Calculated properties

LaNiIrSnP (No. 129) by r²SCAN => ε_2^inter(0.5 eV) 17, ε_2^inter(0.75 eV) 14, ε_2^inter(1 eV) 18, ε_2^inter(1.25 eV) 20, ε_2^inter(1.5 eV) 21, ε_2^inter(2 eV) 25
Mg8Ag6Al (No. 148) by r²SCAN => ε_2^inter(0.5 eV) 91, ε_2^inter(0.75 eV) 30, ε_2^inter(1 eV) 20, ε_2^inter(1.25 eV) 21, ε_2^inter(1.5 eV) 18, ε_2^inter(2 eV) 11
La4AuIn3 (No. 123) by r²SCAN => ε_2^inter(0.5 eV) 45, ε_2^inter(0.75 eV) 43, ε_2^inter(1 eV) 37, ε_2^inter(1.25 eV) 30, ε_2^inter(1.5 eV) 24, ε_2^inter(2 eV) 24
LaNiCN (No. 129) by r²SCAN => ε_2^inter(0.5 eV) 47, ε_2^inter(0.75 eV) 24, ε_2^inter(1 eV) 13, ε_2^inter(1.25 eV) 9.5, ε_2^inter(1.5 eV) 6.6, ε_2^inter(2 eV) 5.2
Y5MgZn6 (No. 71) by r²SCAN => ε_2^inter(3 eV) 15, ε_2^inter(5 eV) 5.8
Sr6In5Al (Cmmm) by r²SCAN => ε_2^inter(3 eV) 5.0, ε_2^inter(5 eV) 4.8
Ba5Cu2In (No. 140) by r²SCAN => ε_2^inter(0.5 eV) 55, ε_2^inter(0.75 eV) 37, ε_2^inter(1 eV) 29, ε_2^inter(1.25 eV) 24, ε_2^inter(1.5 eV) 18, ε_2^inter(2 eV) 10
Rb2Te2Se3 (No. 12) by r²SCAN+rVV10 => ε_2^inter(0.5 eV) 3.4, ε_2^inter(0.75 eV) 9.9, ε_2^inter(1 eV) 16, ε_2^inter(1.25 eV) 15, ε_2^inter(1.5 eV) 7.0, ε_2^inter(2 eV) 6.1
Au5Si (No. 8) by r²SCAN => ε_2^inter(0.5 eV) 69, ε_2^inter(0.75 eV) 75, ε_2^inter(1 eV) 56, ε_2^inter(1.25 eV) 36, ε_2^inter(1.5 eV) 26, ε_2^inter(2 eV) 21
Zr3Tc2Al (No. 123) by r²SCAN => ε_2^inter(3 eV) 27, ε_2^inter(5 eV) 12
Ba8PdAu2N (No. 65) by r²SCAN => ε_2^inter(3 eV) 4.2, ε_2^inter(5 eV) 3.7
La3Pd2Si3 (No. 63) by r²SCAN => ε_2^inter(0.5 eV) 43, ε_2^inter(0.75 eV) 41, ε_2^inter(1 eV) 25, ε_2^inter(1.25 eV) 21, ε_2^inter(1.5 eV) 17, ε_2^inter(2 eV) 14